LaAlSeS [#6], -0.8% equibiaxial strain in (001) by HSE06 -> d_max from La to its first coordination shell 3.223 Å